Calculated properties

At the PBEsol level, TiWRuAl (F-43m) shows an elastic Debye temperature of 343.2 K.